First-principles data

According to DFT-r2SCAN, interstitial Be in Hf2C in P-3m1 has a binding energy of an extra beryllium atom to the host lattice of -0.55 eV, a change in cell volume induced by one extra beryllium atom of 9.0 Å3 and a Δμ_tot of the cell upon incorporation of a single Be atom of 0.00 Bohr magnetons.